Simulation summary

* MnC₁₈N₅H₁₆O₄ (space group P1̄, #2), +1.5% axial strain in the [001] direction: HSE06 hybrid DFT electron band mass 2.46 m0
* LuCoH$_{3}$ (space group Cmcm, No. 63): r2SCAN meta-GGA electron band mass 0.58 m0
* NaLiGeTeO$_{6}$ (space group R3, No. 146), +2% biaxial strain in the (0001) plane, other dimensions held: r2SCAN meta-GGA electron band mass 0.48 m0
* Mn3SnCl8 (space group R-3m): r²SCAN+U+rVV10 electron band mass 3.50 m0